DFT results

ZrF₄ (space group P2₁/c), sulfur substituting for fluorine (S_F), 4e site (0.14, 0.66, 0.52) by r2SCAN with HSE06 band edges (remark: further charges may be stable) => zero-phonon line for hole capture in charge state -1 5.12 eV, Franck–Condon relaxation energy on hole trapping by the -1 charge state 1.34 eV, mean phonon energy of the q → q + 1 hole-capture transition with q = -1 53 meV, HR factor S, lower limit (h⁺ capture, charge state -1) 25.4, ΔEb (classical, nonradiative hole capture, q = -1) 2.67 eV, PL peak position for radiative hole capture by the -1 charge state 3.78 eV
hexagonal La₂O₃, molybdenum substituting for lanthanum (Mo_La) by HSE06 => ZPL of the conduction-band-to-defect transition (initial charge state +3) 2.96 eV, structural relaxation energy after a defect of charge +3 captures an electron 1.14 eV, ⟨ħω⟩ (e⁻ capture, initial q = +3) 79 meV, S (Huang–Rhys, lower bound) for e⁻ capture at q = +3 14.6, classical NMP barrier (e⁻ capture, initial charge state +3) 0.72 eV, luminescence band maximum for radiative capture of an electron by the defect with charge +3 1.81 eV
NaRhZrO4 (space group Imma), interstitial Zr by r2SCAN with HSE06 band edges (remark: further charges may be stable) => zero-phonon line for hole capture in charge state +2 1.62 eV, ΔEb (classical, nonradiative hole capture, q = +2) 0.05 eV
LaMg2NbN4 (space group Pmn21), Co on Mg's site by r2SCAN with HSE06 band edges => ZPL of the conduction-band-to-defect transition (initial charge state +1) 2.23 eV, structural relaxation energy after a defect of charge +1 captures an electron 0.52 eV, ⟨ħω⟩ (e⁻ capture, initial q = +1) 70 meV, S (Huang–Rhys, lower bound) for e⁻ capture at q = +1 7.4, classical NMP barrier (e⁻ capture, initial charge state +1) 1.42 eV, luminescence band maximum for radiative capture of an electron by the defect with charge +1 1.72 eV
Ba₄Ga₂O₇ (space group P2₁/c), potassium substituting for barium (K_Ba), 4e site (0.25, 0.55, 0.79) by r2SCAN with HSE06 band edges => ZPL of the conduction-band-to-defect transition (initial charge state 0) 3.99 eV, structural relaxation energy after a defect of charge 0 captures an electron 1.12 eV, ⟨ħω⟩ (e⁻ capture, initial q = 0) 45 meV, S (Huang–Rhys, lower bound) for e⁻ capture at q = 0 25.0, classical NMP barrier (e⁻ capture, initial charge state 0) 1.83 eV, luminescence band maximum for radiative capture of an electron by the defect with charge 0 2.87 eV
AgVO₃·H₂O (space group Pnma), vacancy on the silver sublattice (v_Ag) by r2SCAN+rVV10 with HSE06 band edges (remark: further charges may be stable) => ZPL of the conduction-band-to-defect transition (initial charge state 0) 2.34 eV, structural relaxation energy after a defect of charge 0 captures an electron 0.57 eV, ⟨ħω⟩ (e⁻ capture, initial q = 0) 107 meV, classical NMP barrier (e⁻ capture, initial charge state 0) 1.36 eV, luminescence band maximum for radiative capture of an electron by the defect with charge 0 1.77 eV, luminescence band width at 300 K for capture of an electron by the defect with charge 0 0.59 eV
Pb3ZrTi2O9 (space group Pmm2), Mn on Zr's site by r2SCAN with HSE06 band edges (remark: further charges may be stable) => ZPL of the conduction-band-to-defect transition (initial charge state 0) 1.71 eV, structural relaxation energy after a defect of charge 0 captures an electron 1.14 eV, ⟨ħω⟩ (e⁻ capture, initial q = 0) 60 meV, S (Huang–Rhys, lower bound) for e⁻ capture at q = 0 18.9, classical NMP barrier (e⁻ capture, initial charge state 0) 0.07 eV
pyrochlore-type La₂Zr₂O₇, cobalt substituting for zirconium (Co_Zr) by r2SCAN with HSE06 band edges (remark: further charges may be stable) => zero-phonon line for hole capture in charge state -2 2.82 eV, Franck–Condon relaxation energy on hole trapping by the -2 charge state 0.86 eV, mean phonon energy of the q → q + 1 hole-capture transition with q = -2 62 meV, HR factor S, lower limit (h⁺ capture, charge state -2) 13.9, PL peak position for radiative hole capture by the -2 charge state 1.96 eV
CaGe₄O₉ (space group C2), calcium-on-germanium antisite defect (Ca_Ge), Wyckoff 4c, x = 0.22, y = 0.29, z = 0.32 by r2SCAN with HSE06 band edges (remark: further charges may be stable) => ZPL of the conduction-band-to-defect transition (initial charge state -1) 3.08 eV, structural relaxation energy after a defect of charge -1 captures an electron 2.27 eV, ⟨ħω⟩ (e⁻ capture, initial q = -1) 42 meV, classical NMP barrier (e⁻ capture, initial charge state -1) 0.07 eV
MgSnN₂ (space group I4̄2d), carbon substituting for nitrogen (C_N) by r2SCAN with HSE06 band edges => zero-phonon line for hole capture in charge state -1 1.78 eV, Franck–Condon relaxation energy on hole trapping by the -1 charge state 0.42 eV, mean phonon energy of the q → q + 1 hole-capture transition with q = -1 51 meV, HR factor S, lower limit (h⁺ capture, charge state -1) 8.3, ΔEb (classical, nonradiative hole capture, q = -1) 1.07 eV, PL peak position for radiative hole capture by the -1 charge state 1.35 eV
SrZn2(AsO4)2 (space group P21/c), F on O's site, site 4e at 0.42 0.21 0.57 by r2SCAN with HSE06 band edges => zero-phonon line for hole capture in charge state -1 2.96 eV, Franck–Condon relaxation energy on hole trapping by the -1 charge state 1.31 eV, mean phonon energy of the q → q + 1 hole-capture transition with q = -1 43 meV, HR factor S, lower limit (h⁺ capture, charge state -1) 30.8, ΔEb (classical, nonradiative hole capture, q = -1) 0.52 eV, PL peak position for radiative hole capture by the -1 charge state 1.65 eV
La₃AgSiSe₇ (space group P6₃), manganese substituting for lanthanum (Mn_La) by r2SCAN with HSE06 band edges (remark: further charges may be stable) => ZPL of the conduction-band-to-defect transition (initial charge state 0) 1.88 eV, structural relaxation energy after a defect of charge 0 captures an electron 0.32 eV, luminescence band maximum for radiative capture of an electron by the defect with charge 0 1.56 eV, luminescence band width at 300 K for capture of an electron by the defect with charge 0 0.31 eV
Y₄Al₂O₉ (space group P2₁/c), vacancy on the yttrium sublattice (V_Y), 4e site (0.34, 0.13, 0.94) by r2SCAN with HSE06 band edges (remark: further charges may be stable) => ZPL of the conduction-band-to-defect transition (initial charge state -2) 3.87 eV, structural relaxation energy after a defect of charge -2 captures an electron 1.35 eV, ⟨ħω⟩ (e⁻ capture, initial q = -2) 47 meV, S (Huang–Rhys, lower bound) for e⁻ capture at q = -2 28.5, classical NMP barrier (e⁻ capture, initial charge state -2) 1.18 eV, luminescence band maximum for radiative capture of an electron by the defect with charge -2 2.53 eV
CaAs2O6 (space group P-31m), Mo on As's site by r2SCAN with HSE06 band edges => zero-phonon line for hole capture in charge state 0 3.07 eV, Franck–Condon relaxation energy on hole trapping by the 0 charge state 0.91 eV, mean phonon energy of the q → q + 1 hole-capture transition with q = 0 81 meV, HR factor S, lower limit (h⁺ capture, charge state 0) 11.2, ΔEb (classical, nonradiative hole capture, q = 0) 1.28 eV, PL peak position for radiative hole capture by the 0 charge state 2.16 eV
Mg₅(BO₃)₃F (space group Pnma), sulfur substituting for fluorine (S_F) by r2SCAN with HSE06 band edges (remark: further charges may be stable) => ZPL of the conduction-band-to-defect transition (initial charge state 0) 4.37 eV, structural relaxation energy after a defect of charge 0 captures an electron 1.35 eV, ⟨ħω⟩ (e⁻ capture, initial q = 0) 79 meV, S (Huang–Rhys, lower bound) for e⁻ capture at q = 0 17.1, luminescence band maximum for radiative capture of an electron by the defect with charge 0 3.02 eV
Sr3ScP3 (space group P21/c), Mn on Sc's site by r2SCAN+rVV10 with HSE06 band edges (remark: further charges may be stable) => ZPL of the conduction-band-to-defect transition (initial charge state 0) 1.29 eV, structural relaxation energy after a defect of charge 0 captures an electron 0.35 eV, ⟨ħω⟩ (e⁻ capture, initial q = 0) 29 meV, luminescence band maximum for radiative capture of an electron by the defect with charge 0 0.94 eV